Task: estimate the TPSS result for intermetallic Hf4AgCu in P4/mmm.
Answer: density of states within about 0.2 eV of the Fermi level 0.521 states/eV per atom

Task: estimate the r²SCAN+rVV10 with HSE06 band edges result for a H interstitial defect in SrLaSbTe in R3m (in the growth regime where the defect forms most readily) (remark: further charges may be stable).
Answer: formation energy with Fermi level in mid gap 1.24 eV

Q: What does DFT-r2SCAN give for intermetallic SrNi2Al in P63/mmc?
A: The absorption of a small sphere in water (400 to 700 nm) is 24 μm²/μm³ and the absorption of a small sphere in water (700 to 1350 nm) is 6.9 μm²/μm³.

Q: What does DD-RSH-CAM give for Cl vacancy in NdOCl in P4/nmm (remark: further charges may be stable; 4f levels left out)?
A: The transition level above valence band (+1/0) is 5.70 eV, the transition level below conduction band (+1/0) is 1.54 eV, the transition level above valence band (0/-1) is 6.15 eV and the transition level below conduction band (0/-1) is 1.09 eV.

Task: estimate the DFT-HSE06 result for a pair made of substitutional Bi and interstitial Si in diamond cubic silicon in Fd-3m (remark: shallow levels aren't counted).
Answer: highest stable charge 3 e and lowest stable charge -1 e

Task: estimate the DFT-r2SCAN result for β-zinc molybdate.
Answer: static dielectric constant 20
Measurements on ZnMoO4 (P-1) find a static permittivity of 8.67 (ceramic, microwave frequency).

Task: estimate the DFT-r2SCAN result for intermetallic Sr3In7Ga2 in Cmmm.
Answer: mean Bader charge (Sr) 1.34 e, mean Bader charge (In) -0.41 e and mean Bader charge (Ga) -0.58 e

Q: What does rVV10 give for ErSeI in Pmmn (+1% biaxial strain in the (001) plane) (remark: not the ground state)?
A: The lattice constant a is 4.265 Å, the lattice constant b is 5.727 Å, the lattice constant c is 8.557 Å, the density is 5.929 g/cm³, the mean distance to the nearest neighbour is 2.936 Å and the shortest distance from I to its first shell of neighbours is 3.058 Å.